Cl_i in MgAl2SiN4 (Pc) was studied in r2SCAN, against HSE06's band edges, where its donor transition level below the conduction band minimum equals 2.58 eV, its acceptor level above the VBM equals 3.33 eV and its deepest defect energy level (above the VBM or below the CBM, whichever is closer) equals 2.58 eV.